LDA predicts that tetragonal Fe₂PtAl₃ [#123] has a theoretical energy gap of 0.00 eV. r2SCAN gives monoclinic Pt₃Si [#12] (at 300 K) a 50% quantile of the κ_L-weighted phonon frequency distribution of 53 1/cm and a 90% quantile of the κ_L-weighted phonon frequency distribution of 127 1/cm. HSE06 predicts that trigonal ReN₂H [#156] has a theoretical energy gap of 0.46 eV. r2SCAN gives the monoclinic La₂Si₃O₉(100) surface [#12] (O termination above LaO, from the bulk band edges) a surface IP of 6.40 eV.